We ran r²SCAN on Au2RuO6 (P21/m) and found that its unit-cell volume (Z = 8) is 1205 Å³.